{"compound": "C2H7GdO8S", "space_group": "P-1", "method": "r2SCAN+rVV10", "exfoliation energy [meV/Å²]": 31.0, "energy cost per atom of exfoliating a layer [meV atom⁻¹]": 36, "E_exf (unrelaxed layer) [meV/Å²]": 46.4, "monolayer ionization energy [eV]": 6.91}
{"compound": "Rb2KI2", "space_group": "P4/nmm", "method": "rev-vdW-DF2", "exfoliation energy [meV/Å²]": 17.5, "isolated-layer ionization energy IE (work function if metallic) [eV]": 2.52, "isolated-layer net areal moment density m/A [μB per nm²]": 0, "theoretical Eg(monolayer) − Eg(bulk) [eV]": 0.00, "vacuum potential step across an isolated monolayer [eV]": 0.00}
{"compound": "C16H20CoMo6N6O22", "space_group": "P-1", "method": "r2SCAN+rVV10", "exfoliation energy [meV/Å²]": 38.8, "energy cost per atom of exfoliating a layer [meV atom⁻¹]": 42, "monolayer ionization energy [eV]": 3.80, "1L electron affinity [eV]": 2.57}
{"compound": "TaNbS4", "space_group": "Pm", "method": "r2SCAN+rVV10", "exfoliation energy [meV/Å²]": 22.0, "energy cost per atom of exfoliating a layer [meV atom⁻¹]": 71, "monolayer ionization energy [eV]": 6.25}
{"compound": "NbPtSe4", "space_group": "Cm", "method": "r2SCAN+rVV10", "exfoliation energy [meV/Å²]": 23.2, "energy cost per atom of exfoliating a layer [meV atom⁻¹]": 83, "density of states D(EF) of the free-standing layer [per eV per atom]": 0.62, "vacuum level difference between the two sides of the monolayer [eV]": 0.14, "layer height h from lowest to highest nucleus [angstrom]": 3.49}
{"compound": "Si2Te", "space_group": "Pmmn", "method": "r2SCAN+rVV10", "exfoliation energy [meV/Å²]": 26.9, "isolated-layer ionization energy IE (work function if metallic) [eV]": 4.057, "isolated-layer net areal moment density m/A [μB per nm²]": 0, "theoretical Eg(monolayer) − Eg(bulk) [eV]": 0.00, "vacuum potential step across an isolated monolayer [eV]": 0.00}
{"compound": "AgMnBr4", "space_group": "C2/m", "method": "r2SCAN+U+rVV10", "exfoliation energy [meV/Å²]": 13.8, "energy cost per atom of exfoliating a layer [meV atom⁻¹]": 61, "density of states D(EF) of the free-standing layer [per eV per atom]": 0.48, "monolayer work function [eV]": 6.70}
{"compound": "CuPS3", "space_group": "R-3", "method": "r2SCAN+rVV10", "exfoliation energy [meV/Å²]": 17.8, "energy cost per atom of exfoliating a layer [meV atom⁻¹]": 53, "exfoliation energy for a more favorable stacking order [meV/Å²]": 18.3, "density of states D(EF) of the free-standing layer [per eV per atom]": 0.33, "monolayer work function [eV]": 5.93}